DFT results

| formula | space group | case | theory | result |
|---|---|---|---|---|
| Cu2ZrTe3 | Imm2 | at 2 GPa | PBEsol | V/N 26.8 Å³/atom |
| Au2Zn8In | C2/m | - | r2SCAN | distance between nearest zinc atoms 2.44 Å; NN Au–Zn separation 2.55 Å; NN Zn–In separation 2.78 Å |
| In1 Mo8 O16 Rb1 | P-1 | - | a learned potential, on a structure that the potential relaxed and DFT didn't | mean atomic volume of the structure optimised with a machine-learned potential and not with DFT 13.41 Å³/atom; E_f (MLIP energy and geometry, not DFT-relaxed) -1.893 eV per atom; ML-potential decomposition energy (negative if stable, structure relaxed by the potential and not by DFT) 55 meV per atom |
| Tl2SrTe2 | P4/nmm | - | HSE06 with spin-orbit coupling where it matters, averaged at 300 K, over all directions | avg. mh* at the HSE06 level 0.29 m0 |
| C7H3ClN4 | P21/c | - | r2SCAN+rVV10 shifted to the HSE06 gap | computed E_onset − Eg 0.01 eV; direct-transition absorption onset at α = 10 × 10⁴ cm⁻¹ 2.80 eV; direct contribution to the absorption coefficient at 589 nm 0.00 per μm; ideal PCE at 0.5 μm absorber thickness (direct transitions only) 7.7 % |
| Pa2 Se6 Sr1 | P-31m | - | r2SCAN+SOC | spin splitting ΔEVB 0.00 meV; valence-band spin-splitting constant 0.00 eV Å; conduction-band spin splitting Δc 0.00 meV; conduction-band spin-splitting constant α 0.00 eV Å |
| H6 K1 Pb1 Rh1 | F-43m | - | r2SCAN | electron DOS mass mde 1.1 m0; effective density of states at the conduction band edge at room temperature 2.9e+19 cm^-3; energy separation to the next conduction band 2.72 eV; effective mass of holes 1.5 m0; effective hole mass for density of states calculations 5.0 m0; effective DOS Nv (T = 300 K) 2.8e+20 cm^-3 |
| ZrNi3 (10-11) [P63/mmc] grown on ZnCN2 (110) [I-42d] | - | - | r2SCAN+rVV10 | d_min (film–substrate) 1.91 Å; interface dipole potential -0.47 eV |